Calculated properties

Formula; Symmetry; Method; Vibrational entropy (50 K) [J/(mol K)]; Vibrational entropy (100 K) [J/(mol K)]; Vibrational entropy (200 K) [J/(mol K)]; Vibrational entropy (298 K) [J/(mol K)]; Vibrational entropy (600 K) [J/(mol K)]; Vibrational entropy (1000 K) [J/(mol K)]
Ba2LaFeO6; Fm-3m; r2SCAN+U; 26; 82; 182; 260; 418; 541